Computed values

S on P's site in Cu4SiP8 [I41/a] (site 16f at 0.09 0.14 0.37) was studied in r2SCAN with HSE06 band edges, where its transition level above valence band (+1/0) equals 1.27 eV, its transition level below conduction band (+1/0) equals 0.66 eV, its transition level above valence band (0/-1) equals 1.48 eV and its transition level below conduction band (0/-1) equals 0.44 eV.
Within r2SCAN, BaRh3B2 [P6/mmm] is found to have a mean Bader charge (Ba) of 1.15 e, a mean Bader charge (Rh) of -0.30 e and a mean Bader charge (B) of -0.12 e.